{"formula": "Ba2AsSe5", "sg": "Cm", "xc": "r2SCAN+rVV10", "plasma energy [eV]": 2.81, "rms electron group velocity at EF [×10⁵ m/s]": 6.55, "figure of merit ρ0λ [×10⁻¹⁶ Ω m²]": 41.9, "ωp,min [eV]": 0.58, "largest principal value of ωp [eV]": 4.75, "electrical resistivity times electron mean free path (ρ·λ) for transport along the best axis [×10⁻¹⁶ Ω m²]": 14.8}
{"formula": "Y-Co-Ga compound YCo2Ga", "sg": "Pmma, orthorhombic", "xc": "r²SCAN", "plasma energy [eV]": 2.60, "rms electron group velocity at EF [×10⁵ m/s]": 2.66, "figure of merit ρ0λ [×10⁻¹⁶ Ω m²]": 20.8, "ωp,min [eV]": 1.31, "largest principal value of ωp [eV]": 3.17, "electrical resistivity times electron mean free path (ρ·λ) for transport along the best axis [×10⁻¹⁶ Ω m²]": 13.9}
{"formula": "YIr2", "sg": "P63/mmc", "xc": "r²SCAN", "plasma energy [eV]": 1.74, "rms electron group velocity at EF [×10⁵ m/s]": 3.19, "figure of merit ρ0λ [×10⁻¹⁶ Ω m²]": 55.5, "ωp,min [eV]": 1.46, "largest principal value of ωp [eV]": 2.20, "electrical resistivity times electron mean free path (ρ·λ) for transport along the best axis [×10⁻¹⁶ Ω m²]": 37.7}
{"formula": "Ti-Nb-Al compound TiNbAl", "sg": "P63/mmc, hexagonal", "xc": "r²SCAN", "plasma energy [eV]": 3.22, "rms electron group velocity at EF [×10⁵ m/s]": 4.20, "figure of merit ρ0λ [×10⁻¹⁶ Ω m²]": 20.7, "ωp,min [eV]": 2.90, "largest principal value of ωp [eV]": 3.77, "electrical resistivity times electron mean free path (ρ·λ) for transport along the best axis [×10⁻¹⁶ Ω m²]": 14.3}
{"formula": "Ba-Pt-Zn compound Ba4PtZn3", "sg": "Pmm2, orthorhombic", "xc": "r²SCAN", "plasma energy [eV]": 2.67, "rms electron group velocity at EF [×10⁵ m/s]": 3.25, "figure of merit ρ0λ [×10⁻¹⁶ Ω m²]": 24.6, "ωp,min [eV]": 1.46, "largest principal value of ωp [eV]": 3.25, "electrical resistivity times electron mean free path (ρ·λ) for transport along the best axis [×10⁻¹⁶ Ω m²]": 17.7}
{"formula": "Ca-Sc-Zn compound Ca2ScZn3", "sg": "Cmmm, orthorhombic", "xc": "r²SCAN", "plasma energy [eV]": 4.07, "rms electron group velocity at EF [×10⁵ m/s]": 5.04, "figure of merit ρ0λ [×10⁻¹⁶ Ω m²]": 16.0, "ωp,min [eV]": 3.31, "largest principal value of ωp [eV]": 4.48, "electrical resistivity times electron mean free path (ρ·λ) for transport along the best axis [×10⁻¹⁶ Ω m²]": 14.1}
{"formula": "scandium iron ruthenium carbide ScFe2RuC", "sg": "P4/mmm, tetragonal", "xc": "r²SCAN", "plasma energy [eV]": 3.10, "rms electron group velocity at EF [×10⁵ m/s]": 3.67, "figure of merit ρ0λ [×10⁻¹⁶ Ω m²]": 19.7, "ωp,min [eV]": 2.30, "largest principal value of ωp [eV]": 3.43, "electrical resistivity times electron mean free path (ρ·λ) for transport along the best axis [×10⁻¹⁶ Ω m²]": 16.1}
{"formula": "PbAl3(BO3)4", "sg": "R32, rhombohedral", "xc": "r²SCAN", "plasma energy [eV]": 1.16, "rms electron group velocity at EF [×10⁵ m/s]": 2.03, "figure of merit ρ0λ [×10⁻¹⁶ Ω m²]": 85.7, "ωp,min [eV]": 1.11, "largest principal value of ωp [eV]": 1.18, "electrical resistivity times electron mean free path (ρ·λ) for transport along the best axis [×10⁻¹⁶ Ω m²]": 83.6}
{"formula": "GdCo9Si2", "sg": "I41/amd", "xc": "r²SCAN", "plasma energy [eV]": 2.35, "rms electron group velocity at EF [×10⁵ m/s]": 1.95, "figure of merit ρ0λ [×10⁻¹⁶ Ω m²]": 22.7, "ωp,min [eV]": 2.32, "largest principal value of ωp [eV]": 2.40, "electrical resistivity times electron mean free path (ρ·λ) for transport along the best axis [×10⁻¹⁶ Ω m²]": 21.9}
{"formula": "barium diazenide", "sg": "I4/mmm, tetragonal", "xc": "r²SCAN", "plasma energy [eV]": 0.63, "rms electron group velocity at EF [×10⁵ m/s]": 1.96, "figure of merit ρ0λ [×10⁻¹⁶ Ω m²]": 290, "ωp,min [eV]": 0.45, "largest principal value of ωp [eV]": 0.88, "electrical resistivity times electron mean free path (ρ·λ) for transport along the best axis [×10⁻¹⁶ Ω m²]": 176}
{"formula": "Y-Cu-Al compound YCu6Al6", "sg": "Immm, orthorhombic", "xc": "r²SCAN", "plasma energy [eV]": 5.39, "rms electron group velocity at EF [×10⁵ m/s]": 8.22, "figure of merit ρ0λ [×10⁻¹⁶ Ω m²]": 14.5, "ωp,min [eV]": 4.82, "largest principal value of ωp [eV]": 6.29, "electrical resistivity times electron mean free path (ρ·λ) for transport along the best axis [×10⁻¹⁶ Ω m²]": 10.6}
{"formula": "Ru-Ir compound RuIr", "sg": "Pmmn, orthorhombic", "xc": "r²SCAN", "plasma energy [eV]": 8.22, "rms electron group velocity at EF [×10⁵ m/s]": 6.53, "figure of merit ρ0λ [×10⁻¹⁶ Ω m²]": 5.03, "ωp,min [eV]": 7.90, "largest principal value of ωp [eV]": 8.40, "electrical resistivity times electron mean free path (ρ·λ) for transport along the best axis [×10⁻¹⁶ Ω m²]": 4.50}
{"formula": "Y4ScRu5", "sg": "P4/mmm", "xc": "r²SCAN", "plasma energy [eV]": 6.36, "rms electron group velocity at EF [×10⁵ m/s]": 6.70, "figure of merit ρ0λ [×10⁻¹⁶ Ω m²]": 8.73, "ωp,min [eV]": 5.83, "largest principal value of ωp [eV]": 6.60, "electrical resistivity times electron mean free path (ρ·λ) for transport along the best axis [×10⁻¹⁶ Ω m²]": 8.11}
{"formula": "yttrium iridium indium germanide Y4Ir2InGe4", "sg": "C2/m, monoclinic", "xc": "r²SCAN", "plasma energy [eV]": 2.36, "rms electron group velocity at EF [×10⁵ m/s]": 2.86, "figure of merit ρ0λ [×10⁻¹⁶ Ω m²]": 28.1, "ωp,min [eV]": 2.08, "largest principal value of ωp [eV]": 2.69, "electrical resistivity times electron mean free path (ρ·λ) for transport along the best axis [×10⁻¹⁶ Ω m²]": 22.2}
{"formula": "Ba-Pd-Zn compound BaPdZn", "sg": "P63/mmc, hexagonal", "xc": "r²SCAN", "plasma energy [eV]": 4.15, "rms electron group velocity at EF [×10⁵ m/s]": 6.63, "figure of merit ρ0λ [×10⁻¹⁶ Ω m²]": 20.0, "ωp,min [eV]": 3.42, "largest principal value of ωp [eV]": 4.47, "electrical resistivity times electron mean free path (ρ·λ) for transport along the best axis [×10⁻¹⁶ Ω m²]": 17.8}
{"formula": "HfCu3Zn", "sg": "P21/m", "xc": "r²SCAN", "plasma energy [eV]": 4.15, "rms electron group velocity at EF [×10⁵ m/s]": 4.74, "figure of merit ρ0λ [×10⁻¹⁶ Ω m²]": 14.6, "ωp,min [eV]": 2.92, "largest principal value of ωp [eV]": 5.00, "electrical resistivity times electron mean free path (ρ·λ) for transport along the best axis [×10⁻¹⁶ Ω m²]": 10.4}
{"formula": "La-Rh-Au-Sn compound LaRhAuSn2", "sg": "P4/nmm, tetragonal", "xc": "r²SCAN", "plasma energy [eV]": 4.58, "rms electron group velocity at EF [×10⁵ m/s]": 6.30, "figure of merit ρ0λ [×10⁻¹⁶ Ω m²]": 15.4, "ωp,min [eV]": 3.40, "largest principal value of ωp [eV]": 5.07, "electrical resistivity times electron mean free path (ρ·λ) for transport along the best axis [×10⁻¹⁶ Ω m²]": 12.8}
{"formula": "yttrium nickel hafnium nitride YNiHf2N4", "sg": "Cmcm, orthorhombic", "xc": "r²SCAN", "plasma energy [eV]": 1.91, "rms electron group velocity at EF [×10⁵ m/s]": 2.77, "figure of merit ρ0λ [×10⁻¹⁶ Ω m²]": 39.7, "ωp,min [eV]": 0.99, "largest principal value of ωp [eV]": 2.76, "electrical resistivity times electron mean free path (ρ·λ) for transport along the best axis [×10⁻¹⁶ Ω m²]": 20.7}
{"formula": "Sc-Mg-Au-In compound ScMgAuIn", "sg": "F-43m, cubic", "xc": "r²SCAN", "plasma energy [eV]": 5.62, "rms electron group velocity at EF [×10⁵ m/s]": 9.04, "figure of merit ρ0λ [×10⁻¹⁶ Ω m²]": 14.2}
{"formula": "Sc-Ni-In compound ScNiIn", "sg": "P-62m, hexagonal", "xc": "r²SCAN", "plasma energy [eV]": 3.69, "rms electron group velocity at EF [×10⁵ m/s]": 3.30, "figure of merit ρ0λ [×10⁻¹⁶ Ω m²]": 13.5, "ωp,min [eV]": 3.01, "largest principal value of ωp [eV]": 4.77, "electrical resistivity times electron mean free path (ρ·λ) for transport along the best axis [×10⁻¹⁶ Ω m²]": 7.65}
{"formula": "lanthanum iron phosphide LaFe2P2", "sg": "I4/mmm, tetragonal", "xc": "r²SCAN", "plasma energy [eV]": 2.03, "rms electron group velocity at EF [×10⁵ m/s]": 2.46, "figure of merit ρ0λ [×10⁻¹⁶ Ω m²]": 31.5, "ωp,min [eV]": 1.98, "largest principal value of ωp [eV]": 2.13, "electrical resistivity times electron mean free path (ρ·λ) for transport along the best axis [×10⁻¹⁶ Ω m²]": 31.4}
{"formula": "nickel chromium tin oxide Ni2CrSnO6", "sg": "R3, rhombohedral", "xc": "r2SCAN+U", "plasma energy [eV]": 1.17, "rms electron group velocity at EF [×10⁵ m/s]": 1.30, "figure of merit ρ0λ [×10⁻¹⁶ Ω m²]": 49.8, "ωp,min [eV]": 1.16, "largest principal value of ωp [eV]": 1.20, "electrical resistivity times electron mean free path (ρ·λ) for transport along the best axis [×10⁻¹⁶ Ω m²]": 45.6}
{"formula": "YRuRhGa2", "sg": "I-4m2", "xc": "r²SCAN", "plasma energy [eV]": 2.39, "rms electron group velocity at EF [×10⁵ m/s]": 4.03, "figure of merit ρ0λ [×10⁻¹⁶ Ω m²]": 36.8, "ωp,min [eV]": 1.94, "largest principal value of ωp [eV]": 2.58, "electrical resistivity times electron mean free path (ρ·λ) for transport along the best axis [×10⁻¹⁶ Ω m²]": 30.6}
{"formula": "Sr6RhN", "sg": "C2/m", "xc": "r2SCAN+rVV10", "plasma energy [eV]": 2.12, "rms electron group velocity at EF [×10⁵ m/s]": 3.54, "figure of merit ρ0λ [×10⁻¹⁶ Ω m²]": 42.1, "ωp,min [eV]": 1.78, "largest principal value of ωp [eV]": 2.39, "electrical resistivity times electron mean free path (ρ·λ) for transport along the best axis [×10⁻¹⁶ Ω m²]": 33.8}
{"formula": "TiCrAs2", "sg": "P-3m1", "xc": "r²SCAN", "plasma energy [eV]": 1.80, "rms electron group velocity at EF [×10⁵ m/s]": 2.45, "figure of merit ρ0λ [×10⁻¹⁶ Ω m²]": 40.5, "ωp,min [eV]": 1.75, "largest principal value of ωp [eV]": 1.89, "electrical resistivity times electron mean free path (ρ·λ) for transport along the best axis [×10⁻¹⁶ Ω m²]": 35.0}
{"formula": "CaPd4Sb2", "sg": "P42/mnm", "xc": "r²SCAN", "plasma energy [eV]": 3.42, "rms electron group velocity at EF [×10⁵ m/s]": 4.08, "figure of merit ρ0λ [×10⁻¹⁶ Ω m²]": 19.5, "ωp,min [eV]": 2.93, "largest principal value of ωp [eV]": 4.24, "electrical resistivity times electron mean free path (ρ·λ) for transport along the best axis [×10⁻¹⁶ Ω m²]": 13.7}
{"formula": "iron cobalt zinc germanide FeCoZnGe", "sg": "I-4m2, tetragonal", "xc": "r²SCAN", "plasma energy [eV]": 2.72, "rms electron group velocity at EF [×10⁵ m/s]": 3.00, "figure of merit ρ0λ [×10⁻¹⁶ Ω m²]": 22.7, "ωp,min [eV]": 2.70, "largest principal value of ωp [eV]": 2.73, "electrical resistivity times electron mean free path (ρ·λ) for transport along the best axis [×10⁻¹⁶ Ω m²]": 20.7}
{"formula": "lanthanum copper telluride La6CuTe2", "sg": "P-62m, hexagonal", "xc": "r2SCAN+rVV10", "plasma energy [eV]": 2.04, "rms electron group velocity at EF [×10⁵ m/s]": 2.43, "ωp,min [eV]": 1.51, "largest principal value of ωp [eV]": 2.83}
{"formula": "Ti-Ir-Pd compound TiIr2Pd", "sg": "P4/mmm, tetragonal", "xc": "r²SCAN", "plasma energy [eV]": 5.44, "rms electron group velocity at EF [×10⁵ m/s]": 5.77, "figure of merit ρ0λ [×10⁻¹⁶ Ω m²]": 10.1, "ωp,min [eV]": 4.78, "largest principal value of ωp [eV]": 5.74, "electrical resistivity times electron mean free path (ρ·λ) for transport along the best axis [×10⁻¹⁶ Ω m²]": 9.13}
{"formula": "La-Ga compound La5Ga", "sg": "C2/m, monoclinic", "xc": "r²SCAN", "plasma energy [eV]": 3.09, "rms electron group velocity at EF [×10⁵ m/s]": 3.46, "figure of merit ρ0λ [×10⁻¹⁶ Ω m²]": 19.1, "ωp,min [eV]": 2.66, "largest principal value of ωp [eV]": 3.58, "electrical resistivity times electron mean free path (ρ·λ) for transport along the best axis [×10⁻¹⁶ Ω m²]": 14.9}
{"formula": "Li-Mg-Pd compound Li2Mg6Pd", "sg": "P-3m1, trigonal", "xc": "r²SCAN", "plasma energy [eV]": 6.15, "rms electron group velocity at EF [×10⁵ m/s]": 9.54, "figure of merit ρ0λ [×10⁻¹⁶ Ω m²]": 12.9, "ωp,min [eV]": 5.56, "largest principal value of ωp [eV]": 6.42, "electrical resistivity times electron mean free path (ρ·λ) for transport along the best axis [×10⁻¹⁶ Ω m²]": 11.9}
{"formula": "nickel tin telluride Ni6SnTe2", "sg": "I4mm, tetragonal", "xc": "r²SCAN", "plasma energy [eV]": 3.34, "rms electron group velocity at EF [×10⁵ m/s]": 3.40, "figure of merit ρ0λ [×10⁻¹⁶ Ω m²]": 16.1, "ωp,min [eV]": 1.86, "largest principal value of ωp [eV]": 3.87, "electrical resistivity times electron mean free path (ρ·λ) for transport along the best axis [×10⁻¹⁶ Ω m²]": 12.1}